Formula  Space group  Functional  Result
VSi  Fm-3m  LDA  conventional cell volume 110.6 Å³; number of atoms in the cell 8
LaFCl2  P63/mmc  HSE06+D3  unit cell volume (Z = 2) 195.9 Å³
YRh36Sn23  R3  r²SCAN  unit-cell volume (hexagonal axes) 3224 Å³; number of formula units Z 3
BaCN2  R3m  r²SCAN  conventional cell volume (hexagonal axes, 24 atoms) 486.5 Å³
Ru4Al3Ge3  Cmmm  PET-OMat-S (machine-learned potential)  unit cell volume (20 atoms) 283.2 Å³
Co3Ni5Ge5Si3  Pm  SevenNet-0 (machine-learned potential)  volume of the unit cell (Z = 1) 205.7 Å³
CuBiO2  P63/mmc  r²SCAN  unit cell volume (8 atoms) 138.2 Å³; volume per atom 17.27 Å³
V2NbB2C  P-3m1  MACE-MPA-0 (machine-learned potential)  conventional cell volume 62.46 Å³; number of atoms in the cell 6